DFT results

amorphous Al$_{0.5}$La$_{0.5}$O$_{0.91}$N$_{0.39}$/GaN heterojunction | r2SCAN with hybrid band edges (remark: a learned potential made the glass; this method failed a lab check: barrier for electrons) | conduction-band offset ΔE$_c$ (Al$_{0.5}$La$_{0.5}$O$_{0.91}$N$_{0.39}$ minus GaN) 1.502 eV
film of CuAl$_2$(101) on RuGa$_2$(111), lattice match 2 | r2SCAN+rVV10 with HSE06 band edges (remark: this method failed a lab check: a barrier's change between two metals on one substrate) | Schottky barrier to the conduction band 0.511 eV | Schottky barrier to the valence band 0.0783 eV